First-principles data

According to r2SCAN+U, hexagonal MnScO₃ has a percent a-axis strain at 1% volumetric strain of 0.39 and a % change in c per 1% change in cell volume of 0.23.